Crystal & Space group & System & Functional & Remark & E$_{ads}$(dissociated NH$_3$, adjacent fragments, r2SCAN) [eV] \\
\hline
Ba$_3$NaO & P6$_3$/mmc & (21$\bar{3}$0) face & r2SCAN & on (21−30), N next to Ba, H to Ba and Na & -2.13 \\